Computed values

Within r2SCAN+rVV10, amorphous Si56Al37Zr7 oxynitride with 6% N (remark: a learned potential made the glass) is found to have a harmonic phonon specific heat at 500 K of 0.923 J/g·K and a harmonic phonon specific heat at 600 K of 0.979 J/g·K.
InY2Si in P21/m was studied in r²SCAN, where its indium electric field gradient (Vzz) equals -11.7 ×10²¹ V/m², its (Vxx − Vyy)/Vzz at the In site equals 0.94, its magnitude of CQ(In) equals 219 MHz, its In NQR frequency ν_NQR (highest line) equals 33.7 MHz, its silicon electric field gradient (Vzz) equals -1.61 ×10²¹ V/m² and its (Vxx − Vyy)/Vzz at the Si site equals 0.85.